Simulation summary

Ca3AuGe3 (space group C2/m) was studied in r²SCAN, where its stiffness matrix element C44 equals 46.1 GPa, its stiffness matrix element C55 equals 38.2 GPa, its stiffness matrix element C66 equals 36.4 GPa, its stiffness matrix element C15 equals 10.9 GPa, its stiffness matrix element C25 equals 4.7 GPa and its stiffness matrix element C35 equals 10.0 GPa.
InNb₃(PO₄)₆ (space group R3, no. 146) was studied in r²SCAN, where its bulk elastic modulus equals 58 GPa.
Within r2SCAN+rVV10, Ba₆P₂NF₃ (space group C2/m, no. 12) is found to have a valence-band separation Ev1 − Ev2 of 0.21 eV.
Within r²SCAN, the (10-14) surface of HgCd2O3 (space group R-3m) (ending in O over Cd) is found to have an energy of filled surface states above the top of the valence band of 0.16 eV and an isotropic surface stress f (tensile positive) of 1.1 N/m.
MgCuZn11 (space group C2/m) was studied in r²SCAN, where its plasma frequency equals 6.96 eV, its r.m.s. Fermi speed equals 9.17 ×10⁵ m/s, its interconnect figure of merit ρλ equals 9.98 ×10⁻¹⁶ Ω m², its min. plasma freq. equals 6.60 eV, its maximum plasma energy ħω_p equals 7.39 eV and its resistivity–mean free path product along the best axis equals 9.29 ×10⁻¹⁶ Ω m².
Li_Cd in Cu₂CdGeTeS₃ (space group Cm, no. 8) (in the growth that favours it most) was studied in r2SCAN with HSE06 band edges, where its E_f(q = 0, EF = E_VBM) equals 0.78 eV and its E_f(q = -1, EF = E_VBM) equals 0.83 eV.
Li2BaP2 (space group I4/mmm) was studied in r2SCAN+rVV10, where its density equals 3.59 g cm⁻³, its energy above the lowest-energy combination of other phases equals -30 meV/atom and its cohesive energy of the solid equals 3.52 eV/atom.
K₃TaTe₃S (space group R3m, no. 160) was studied in r2SCAN+rVV10, where its hull distance equals 18 meV/atom, its cohesive energy of the solid equals 3.78 eV/atom, its density equals 4.11 g cm⁻³ and its formation energy with SOC equals -1.068 eV/atom.